Ti2VGa2 (space group P4/mbm) by r²SCAN -> ΔEf -0.43 eV/atom